Computed values

Mg2Hg2ZnS5 (space group Cm, No. 8) by AM05+U => conventional cell volume 457.5 Å³, number of formula units Z 2
Sn2TiTe6 (space group C2/m) by optPBE-vdW => cell volume V (18 atoms) 575.0 Å³
Ta3In (space group Pm-3n, No. 223) by r2SCAN => unit cell volume 148.8 Å³, number of formula units Z 2, volume per atom 18.60 Å³
Zn2InPSe2 (space group Imm2, No. 44) by r2SCAN+rVV10 => volume of the unit cell 282.2 Å³, number of formula units Z 2
Pb3ZnSTe3 (space group Amm2) by HSE03 => cell volume V 519.3 Å³, number of atoms in the cell 16
Na6(SO4)2IF (space group Fm-3m, No. 225) by r2SCAN => conventional cell volume 1072 Å³, number of formula units Z 4
Al3As2Sb (space group P3m1) by SCAN+rVV10 => unit cell volume 148.8 Å³, number of atoms in the cell 6, volume per atom 24.80 Å³
RuCuAl2 (space group Cmme, No. 67) by PBEsol => volume of the conventional unit cell (Z = 4) 211.0 Å³